First-principles data

## tetragonal WPd12Al3 (space group P4/mmm)
r2SCAN results
electron occupation of the 5d subshell per tungsten atom: 4.6
occupied W 5d band center relative to the Fermi level: -3.64 eV
electron occupation of the 4d subshell per palladium atom: 9.3
occupied Pd 4d band center relative to the Fermi level: -3.10 eV
electron occupation of the 3p subshell per aluminum atom: 1.9
occupied Al 3p band center relative to the Fermi level: -3.88 eV

## tetragonal Sr2Pd3AuSb4 (space group P-4m2)
r2SCAN results
electron occupation of the 5p subshell per antimony atom: 3.7
occupied Sb 5p band center relative to the Fermi level: -3.31 eV

## hexagonal BaCu2In3 (space group P6/mmm)
r2SCAN results
electron occupation of the 5p subshell per barium atom: 6.0
occupied Ba 5p band center relative to the Fermi level: -13.58 eV
electron occupation of the 3d subshell per copper atom: 9.8
occupied Cu 3d band center relative to the Fermi level: -2.97 eV
electron occupation of the 5s subshell per indium atom: 1.2
occupied In 5s band center relative to the Fermi level: -5.62 eV

## orthorhombic Ca2Ni3 (space group Cmce)
r2SCAN results
electron occupation of the 3d subshell per nickel atom: 9.0
occupied Ni 3d band center relative to the Fermi level: -1.61 eV

## Na2TcF6 (space group P-3m1)
r2SCAN results
electron occupation of the 4d subshell per technetium atom: 4.5
DOS-weighted average of E − E_VBM over occupied Tc 4d states: -3.33 eV
electron occupation of the 2p subshell per fluorine atom: 5.6
DOS-weighted average of E − E_VBM over occupied F 2p states: -4.11 eV

## monoclinic SrCaLa2Se4 (space group P2/m)
r2SCAN+rVV10 results
electron occupation of the 5d subshell per lanthanum atom: 2.1
electron occupation of the 4f subshell per lanthanum atom: 0.2
occupied La 4f band center relative to the Fermi level: -2.84 eV
electron occupation of the 4p subshell per selenium atom: 4.9
occupied Se 4p band center relative to the Fermi level: -4.26 eV

## trigonal LaY2Sb3 (space group P-3m1)
r2SCAN+rVV10 results
electron occupation of the 5p subshell per antimony atom: 3.9
occupied Sb 5p band center relative to the Fermi level: -2.03 eV

## triclinic C14H9IN2 (space group P-1)
r2SCAN+rVV10 results
electron occupation of the 5p subshell per iodine atom: 4.9
DOS-weighted average of E − E_VBM over occupied I 5p states: -1.61 eV

## rhombohedral Ti2Ir3Sn2 (space group R3m)
r2SCAN results
electron occupation of the 5p subshell per tin atom: 2.9
occupied Sn 5p band center relative to the Fermi level: -4.67 eV

## Cu2NiBS4 (space group I-4)
r2SCAN results
electron occupation of the 3d subshell per copper atom: 9.6
occupied Cu 3d band center relative to the Fermi level: -2.39 eV
electron occupation of the 3d subshell per nickel atom: 8.5
occupied Ni 3d band center relative to the Fermi level: -2.61 eV
electron occupation of the 2p subshell per boron atom: 2.3
electron occupation of the 3p subshell per sulfur atom: 4.6

## Pb4O(PO4)2 (space group P21/c)
r2SCAN results
electron occupation of the 6s subshell per lead atom: 1.8
DOS-weighted average of E − E_VBM over occupied Pb 6s states: -5.26 eV
electron occupation of the 6p subshell per lead atom: 1.0
DOS-weighted average of E − E_VBM over occupied Pb 6p states: -3.02 eV
electron occupation of the 3p subshell per phosphorus atom: 1.1
DOS-weighted average of E − E_VBM over occupied P 3p states: -5.07 eV

## Ti2Co2Pt (space group P4/mbm)
r2SCAN results
electron occupation of the 3d subshell per titanium atom: 2.9
occupied Ti 3d band center relative to the Fermi level: -2.19 eV
electron occupation of the 3d subshell per cobalt atom: 7.9
occupied Co 3d band center relative to the Fermi level: -2.13 eV
electron occupation of the 5d subshell per platinum atom: 8.9
occupied Pt 5d band center relative to the Fermi level: -3.77 eV

## tetragonal Ti5Ni2Ge (space group I4/mcm)
r2SCAN results
electron occupation of the 3d subshell per titanium atom: 2.9
occupied Ti 3d band center relative to the Fermi level: -1.60 eV
electron occupation of the 3d subshell per nickel atom: 8.8
occupied Ni 3d band center relative to the Fermi level: -2.61 eV
electron occupation of the 4s subshell per germanium atom: 1.4
occupied Ge 4s band center relative to the Fermi level: -9.20 eV

## monoclinic Ce2AlGe6 (space group C2/m)
r2SCAN results
electron occupation of the 5d subshell per cerium atom: 2.2
occupied Ce 5d band center relative to the Fermi level: -2.92 eV
electron occupation of the 4f subshell per cerium atom: 1.2
occupied Ce 4f band center relative to the Fermi level: -0.43 eV
electron occupation of the 3p subshell per aluminum atom: 1.9
occupied Al 3p band center relative to the Fermi level: -4.91 eV

## Tl2Te3 (space group Cc)
r2SCAN+rVV10 results
electron occupation of the 6s subshell per thallium atom: 1.9
DOS-weighted average of E − E_VBM over occupied Tl 6s states: -5.13 eV
electron occupation of the 6p subshell per thallium atom: 1.1
electron occupation of the 5s subshell per tellurium atom: 1.8
DOS-weighted average of E − E_VBM over occupied Te 5s states: -10.96 eV
electron occupation of the 5p subshell per tellurium atom: 4.1

## ScCrTe4 (space group Imma)
r2SCAN+rVV10 results
electron occupation of the 3d subshell per scandium atom: 1.8
electron occupation of the 3d subshell per chromium atom: 4.9
occupied Cr 3d band center relative to the Fermi level: -1.75 eV
electron occupation of the 5s subshell per tellurium atom: 1.8
occupied Te 5s band center relative to the Fermi level: -10.65 eV
electron occupation of the 5p subshell per tellurium atom: 4.4